{"formula": "SrCo2Al9", "sg": "P6/mmm", "xc": "DFT-r2SCAN", "plasma frequency along the a axis [eV]": 2.9, "ωp (E ∥ c) [eV]": 4.0}
{"formula": "MoSi2-type PdTi2", "xc": "DFT-r2SCAN", "ħω_p [eV]": 4.6, "r.m.s. band velocity at the Fermi level [×10⁶ m/s]": 0.48, "electronic density of states N(EF) for both spin directions [per eV per atom]": 0.57, "EPC constant λ": 0.30, "electron–phonon transport coupling constant λtr": 0.29, "median phonon energy weighted by α_tr²F(ω)/ω [meV]": 13}
{"formula": "Al2Co2Si", "sg": "P-3m1, no. 164", "xc": "DFT-r2SCAN", "plasma frequency along the a axis [eV]": 5.4, "ωp (E ∥ c) [eV]": 4.1}
{"formula": "Nb3SnS6", "sg": "P6322, no. 182", "xc": "DFT-r2SCAN", "plasma frequency along the a axis [eV]": 2.7, "ωp (E ∥ c) [eV]": 0.73}
{"formula": "CuSc3O", "sg": "Cmcm, no. 63", "xc": "DFT-r2SCAN", "ħω_p [eV]": 2.4, "r.m.s. band velocity at the Fermi level [×10⁶ m/s]": 0.19, "electronic density of states N(EF) for both spin directions [per eV per atom]": 0.95, "EPC constant λ": 0.51, "electron–phonon transport coupling constant λtr": 0.52, "median phonon energy weighted by α_tr²F(ω)/ω [meV]": 22}
{"formula": "rock-salt ScBi", "sg": "Fm-3m", "xc": "PBEsol+SOC", "ħω_p [eV]": 2.8, "r.m.s. band velocity at the Fermi level [×10⁶ m/s]": 0.59, "electronic density of states N(EF) for both spin directions [per eV per atom]": 0.23, "EPC constant λ": 0.14, "electron–phonon transport coupling constant λtr": 0.15, "median phonon energy weighted by α_tr²F(ω)/ω [meV]": 22}
{"formula": "Re3N", "sg": "P-6m2, no. 187", "xc": "PBEsol+SOC", "ħω_p [eV]": 6.1, "r.m.s. band velocity at the Fermi level [×10⁶ m/s]": 0.62, "ħω_ln [meV]": 25, "α²F(ω)/ω-weighted RMS phonon energy [meV]": 34, "product λ⟨ω²⟩ of electron-phonon coupling strength and mean-square phonon energy [meV²]": 530, "median phonon energy weighted by α²F(ω)/ω [meV]": 22}
{"formula": "Pd5HgAs", "sg": "P4/mmm", "xc": "DFT-r2SCAN", "ħω_p [eV]": 5.1, "r.m.s. band velocity at the Fermi level [×10⁶ m/s]": 0.67, "ħω_ln [meV]": 12, "α²F(ω)/ω-weighted RMS phonon energy [meV]": 15, "product λ⟨ω²⟩ of electron-phonon coupling strength and mean-square phonon energy [meV²]": 45, "median phonon energy weighted by α²F(ω)/ω [meV]": 13}
{"formula": "L21 SnHfNi2", "xc": "DFT-r2SCAN", "ħω_p [eV]": 4.1, "r.m.s. band velocity at the Fermi level [×10⁶ m/s]": 0.47, "ħω_ln [meV]": 10, "α²F(ω)/ω-weighted RMS phonon energy [meV]": 12, "product λ⟨ω²⟩ of electron-phonon coupling strength and mean-square phonon energy [meV²]": 78, "median phonon energy weighted by α²F(ω)/ω [meV]": 9.5}
{"formula": "ScS", "sg": "P63/mmc", "xc": "DFT-r2SCAN", "ħω_p [eV]": 2.8, "r.m.s. band velocity at the Fermi level [×10⁶ m/s]": 0.37, "ħω_ln [meV]": 23, "α²F(ω)/ω-weighted RMS phonon energy [meV]": 26, "product λ⟨ω²⟩ of electron-phonon coupling strength and mean-square phonon energy [meV²]": 200, "median phonon energy weighted by α²F(ω)/ω [meV]": 22}
{"formula": "Sn4Pt3", "sg": "R-3m, no. 166", "xc": "PBEsol+SOC", "plasma frequency along the a axis [eV]": 6.3, "ωp (E ∥ c) [eV]": 4.2}
{"formula": "TiW3", "sg": "Immm", "xc": "PBEsol+SOC", "ħω_p [eV]": 5.5, "r.m.s. band velocity at the Fermi level [×10⁶ m/s]": 0.48, "electronic density of states N(EF) for both spin directions [per eV per atom]": 0.78, "EPC constant λ": 0.34, "electron–phonon transport coupling constant λtr": 0.34, "median phonon energy weighted by α_tr²F(ω)/ω [meV]": 21}